First-principles data

We ran r²SCAN on ZnCrO4 [P2_1/c, monoclinic] and found that its shear modulus μ is 24.0 GPa, its modulus of elasticity is 61.7 GPa, its negative ratio of transverse to axial strain is 0.28, its ρ is 3.94 g cm⁻³, its bulk modulus is 37.0 GPa and its A^U is 2.3.
When SrHN [Pnma] is calculated with GW (G0W0@PBE), the calculated energy gap is 3.25 eV.
When Ti3Zn2O [P4_132, cubic] is calculated with PBEsol, the shear modulus μ is 98 GPa and the modulus of elasticity is 244 GPa.
When an Au4Ag5(100) slab [I4/mmm, tetragonal] (slab thickness = 8.6 Å) is calculated with mBEEF (remark: doubtful: it includes the strain energy of another functional's geometry), the surface energy is 0.87 J m⁻².
When Ni2CuAl3 [Cmmm, orthorhombic] is calculated with PBEsol, the atomic volume is 12.1 A^3/atom.
We ran r2SCAN+rVV10 on a neutral V_Cd center in MgCd3Te4 [P-43m, cubic] (Cd-rich chemical potentials) and found that its formation enthalpy is 3.14 eV.
When C8H14CaCl2N6O4 [P-1] is calculated with r2SCAN+rVV10, the average QTAIM atomic volume of Ca is 12.2 Å3, the average QTAIM atomic volume of C is 7.9 Å3, the average QTAIM atomic volume of O is 18.3 Å3, the average QTAIM atomic volume of N is 15.7 Å3, the average QTAIM atomic volume of H is 3.6 Å3 and the average QTAIM atomic volume of Cl is 34.7 Å3.
We ran r²SCAN on CaLa2Ni2Pt7 [R-3m, rhombohedral] and found that its magnetic moment per atom is 0.00 μ_B/atom.
When the (01-12) surface of Na2Ta4O11 [R-3c] (ending in Na0.5O (out of NaO) over TaO, from the bulk band edges) is calculated with HSE06, the surface ionisation energy is 8.06 eV.
When C6H14N2Te10 [P-1, triclinic] is calculated with HSE06+D3(BJ), the atomic volume is 16.6 A^3/atom.
When CaSiF6 [R-3] (+2% uniaxial strain along [0001]) is calculated with HSE06+BSE, the lowest direct exciton binding energy is 2.205 eV, the first bright exciton energy EX is 8.188 eV, the reflectance R at λ = 589 nm is 2.921 %, the index of refraction n for 589 nm light is 1.412, the index of refraction n for 193 nm light is 1.580 and the optical extinction coefficient at a wavelength of 193 nm is 0.000.
When Fr2ZnBr4 [P2_1/m, monoclinic] is calculated with r2SCAN+rVV10, the average QTAIM atomic volume of Fr is 43.8 Å3, the average QTAIM atomic volume of Zn is 13.5 Å3 and the average QTAIM atomic volume of Br is 41.7 Å3.